Computed values

C26H18Br4CuN4O2 (space group P-1) by r2SCAN+rVV10 -> hull distance 270 meV per atom, atomisation energy per atom 5.13 eV/atom, calculated density 2.14 g/cm3
Cs3Np3S8Zr (space group R-3m) by r2SCAN+rVV10 -> hull distance 21 meV per atom, atomisation energy per atom 5.10 eV/atom, calculated density 5.22 g/cm3, DFT+SOC formation energy -1.853 eV/atom
Cl2Cs4O (space group C2/m) by r2SCAN+rVV10 -> hull distance 29 meV per atom, atomisation energy per atom 3.06 eV/atom, calculated density 4.24 g/cm3
Y6Al3O (space group Cmc21) by DFT (r2SCAN) -> hull distance 87 meV per atom, atomisation energy per atom 4.69 eV/atom, calculated density 4.09 g/cm3